## Ga₅P₃As₂ (space group #160)
DFT-PBEsol results
volume of the conventional unit cell (hexagonal axes): 632.5 Å³
number of atoms in the cell: 30

## Cd₇CoCr₂₂S₄₀ (space group #8)
DFT (r2SCAN) results
unit cell volume: 2643 Å³
number of atoms in the cell: 140